First-principles data

1. CdO in Fm-3m, interstitial Cd: DFT-HSE06 (remark: further charges may be stable) ε(2+/1+) − Ev 0.87 eV, Ec − ε(2+/1+) 0.03 eV, ε(1+/0) − Ev 0.90 eV, donor ionization energy (1+/0) 0.00 eV